First-principles data

La2ZnAs4 (space group I-4m2) / r²SCAN / plasma frequency: 4.52 eV / rms Fermi velocity: 8.05 ×10⁵ m/s / resistivity times mean free path: 24.3 ×10⁻¹⁶ Ω m² / lowest plasma frequency: 0.59 eV / highest plasma frequency: 5.52 eV / resistivity times mean free path along best axis: 16.4 ×10⁻¹⁶ Ω m²
A15 W3Si (space group Pm-3n) / r²SCAN / plasma frequency: 6.02 eV / rms Fermi velocity: 7.29 ×10⁵ m/s / resistivity times mean free path: 10.0 ×10⁻¹⁶ Ω m²
monoclinic CaLa3Ir (space group C2) / r²SCAN / plasma frequency: 1.51 eV / rms Fermi velocity: 1.72 ×10⁵ m/s / resistivity times mean free path: 41.5 ×10⁻¹⁶ Ω m² / lowest plasma frequency: 1.32 eV / highest plasma frequency: 1.63 eV / resistivity times mean free path along best axis: 35.8 ×10⁻¹⁶ Ω m²
monoclinic ScTi5Zn6 (space group C2/m) / r²SCAN / plasma frequency: 2.22 eV / rms Fermi velocity: 3.17 ×10⁵ m/s / resistivity times mean free path: 33.2 ×10⁻¹⁶ Ω m² / lowest plasma frequency: 1.81 eV / highest plasma frequency: 2.73 eV / resistivity times mean free path along best axis: 24.3 ×10⁻¹⁶ Ω m²
ZrNb4 (space group C2/m) / r²SCAN / plasma frequency: 5.94 eV / rms Fermi velocity: 4.16 ×10⁵ m/s / resistivity times mean free path: 6.37 ×10⁻¹⁶ Ω m² / lowest plasma frequency: 5.73 eV / highest plasma frequency: 6.16 eV / resistivity times mean free path along best axis: 5.87 ×10⁻¹⁶ Ω m²
orthorhombic BaCaCuGe3 (space group Fmmm) / r²SCAN / plasma frequency: 1.73 eV / rms Fermi velocity: 4.34 ×10⁵ m/s / resistivity times mean free path: 73.2 ×10⁻¹⁶ Ω m² / lowest plasma frequency: 1.43 eV / highest plasma frequency: 1.97 eV / resistivity times mean free path along best axis: 55.7 ×10⁻¹⁶ Ω m²
monoclinic Ca2IrGa2 (space group C2/m) / r²SCAN / plasma frequency: 2.89 eV / rms Fermi velocity: 4.11 ×10⁵ m/s / resistivity times mean free path: 25.9 ×10⁻¹⁶ Ω m² / lowest plasma frequency: 1.82 eV / highest plasma frequency: 3.82 eV / resistivity times mean free path along best axis: 15.8 ×10⁻¹⁶ Ω m²
monoclinic W3Al8 (space group C2/m) / r²SCAN / plasma frequency: 0.85 eV / rms Fermi velocity: 2.56 ×10⁵ m/s / resistivity times mean free path: 211 ×10⁻¹⁶ Ω m² / lowest plasma frequency: 0.65 eV / highest plasma frequency: 1.03 eV / resistivity times mean free path along best axis: 162 ×10⁻¹⁶ Ω m²